DFT results

CuMgF₆ (space group P312, no. 149) | r2SCAN + spin-orbit coupling | magnetocrystalline anisotropy K: 0.025 MJ/m³ | MAE: 0.014 meV per magnetic atom | spin-only saturation magnetization μ₀M_s: 0.13 T
CaMnFeC₂ (space group I-4m2, no. 119) | r2SCAN + spin-orbit coupling | magnetocrystalline anisotropy K: 1.22 MJ/m³ | MAE: 0.23 meV per magnetic atom | anisotropy field Ba: 5.8 T | hardness parameter κ: 2.35 | theoretical limit of the magnetic energy product (BH)_max: 55 kJ/m³ | spin-only saturation magnetization μ₀M_s: 0.53 T
SrFeAgP (space group P4/nmm, no. 129) | r2SCAN + spin-orbit coupling | magnetocrystalline anisotropy K: 0.28 MJ/m³ | MAE: 0.15 meV per magnetic atom
V₂CrPtN (space group P4/mmm, no. 123) | r2SCAN + spin-orbit coupling | magnetocrystalline anisotropy K: -1.10 MJ/m³ | MAE: -0.14 meV per magnetic atom
ScMnNiP₂ (space group I-4m2, no. 119) | r2SCAN + spin-orbit coupling | magnetocrystalline anisotropy K: -0.87 MJ/m³ | MAE: -0.37 meV per magnetic atom
VRuPt₂ (space group Pmmn, no. 59) | r2SCAN + spin-orbit coupling | magnetocrystalline anisotropy K: 2.90 MJ/m³ | MAE: 0.52 meV per magnetic atom | spin-only saturation magnetization μ₀M_s: 0.13 T
V4Ru5Ge (space group P4/mmm) | r2SCAN + spin-orbit coupling | magnetocrystalline anisotropy K: 0.11 MJ/m³ | MAE: 0.023 meV per magnetic atom | anisotropy field Ba: 0.96 T | hardness parameter κ: 1.30 | theoretical limit of the magnetic energy product (BH)_max: 16 kJ/m³ | spin-only saturation magnetization μ₀M_s: 0.28 T
CrO(OH) (space group R3m) | r2SCAN + spin-orbit coupling | magnetocrystalline anisotropy K: 0.27 MJ/m³ | MAE: 0.057 meV per magnetic atom
Ni₂Ir (space group C2/m, no. 12) | r2SCAN + spin-orbit coupling | magnetocrystalline anisotropy K: 5.37 MJ/m³ | MAE: 0.40 meV per magnetic atom | hardness parameter κ: 3.78 | theoretical limit of the magnetic energy product (BH)_max: 94 kJ/m³ | spin-only saturation magnetization μ₀M_s: 0.69 T
CoPt₅Zn₄ (space group P4/mmm, no. 123) | r2SCAN + spin-orbit coupling | magnetocrystalline anisotropy K: -0.75 MJ/m³ | MAE: -0.66 meV per magnetic atom | spin-only saturation magnetization μ₀M_s: 0.21 T
Ti₅MnRu₆ (space group Immm, no. 71) | r2SCAN + spin-orbit coupling | magnetocrystalline anisotropy K: 0.14 MJ/m³ | MAE: 0.15 meV per magnetic atom | anisotropy field Ba: 1.3 T | hardness parameter κ: 1.61 | theoretical limit of the magnetic energy product (BH)_max: 13 kJ/m³ | spin-only saturation magnetization μ₀M_s: 0.26 T
Ni₅Pt₆Zn (space group Cmmm, no. 65) | r2SCAN + spin-orbit coupling | magnetocrystalline anisotropy K: 0.79 MJ/m³ | MAE: 0.16 meV per magnetic atom | anisotropy field Ba: 4.1 T | hardness parameter κ: 2.08 | theoretical limit of the magnetic energy product (BH)_max: 45 kJ/m³ | spin-only saturation magnetization μ₀M_s: 0.48 T